Calculated properties

Calculations on UBi2O6 [P-3m1] (+2% (0001) biaxial strain) with PBEsol yield a static dielectric constant of 43.7.
Calculations on LiAgS [Pmn21] with r2SCAN yield a static dielectric constant of 12.5.